Simulation summary

At the HSE06 level, CoVZr in Imma, No. 74 (remark: doubtful: it relaxed to a cell whose proportions differ from the given one's by over 8%) shows a bulk modulus of 178 GPa.
At the r²SCAN+rVV10 level, GaNY3 in Pm-3m, No. 221 shows a bulk modulus of 97 GPa.
According to r2SCAN, BaNiSi in Cmce, No. 64 has a bulk modulus of 59 GPa.
According to r2SCAN, TiMnGe in P-62m has a bulk modulus of 114 GPa.